{"formula": "cadmium hafnate", "sg": "R32", "xc": "DFT (PBE)", "unit cell volume (hexagonal axes, 30 atoms) [Å³]": 405.6}